[r²SCAN+rVV10] HgSe (space group P4_2/mnm): density = 7.60 g/cm³, energy above competing phases = 71 meV/atom, cohesive energy = 1.91 eV/atom, states at Fermi level = 0.01 per eV per atom [measured: HgSe (F-43m): density = 8.25 g/cm³ (300 K), cohesive energy = 344 kJ/mol (heats of formation)]
[r²SCAN with HSE06 band edges] Bi12TiO20 (space group I23), interstitial Bi, in the growth that favours it most (remark: further charges may be stable): formation energy with Fermi level in mid gap = 2.06 eV
[PBEsol] Ta3Ni2 (space group I4/mmm): lowest optical phonon at the zone centre (negative if imaginary) = 102.2 cm⁻¹
[r²SCAN+rVV10 with HSE06 band edges] ordered Cd0.5Zn0.5Te (space group Cm), In_{Cd} center, 2a site at (0, 0, 0) (remark: further charges may be stable): transition level above valence band (+1/-1) = 1.60 eV, transition level below conduction band (+1/-1) = 0.24 eV
[r²SCAN+rVV10] amorphous Sn51Ga39Zn10 oxide (remark: a learned potential made the glass): density = 6.03 g/cm³
[HSE06+SOC] Ag2CdGeS4 (space group Pmn2_1), CB electrons: Seebeck coefficient at 600 K (doping 1e+18 per cm³) = -373 μV/K, Seebeck coefficient at 600 K (doping 1e+19 per cm³) = -187 μV/K, Seebeck coefficient at 600 K (doping 1e+20 per cm³) = -60 μV/K
[r2SCAN] NaIn(CO3)2 (space group R-3): r2SCAN gap without the coupling = 4.22 eV
[r2SCAN] Ti5Nb2Pt (space group I4/mmm): volume = 16.6 Å³ per atom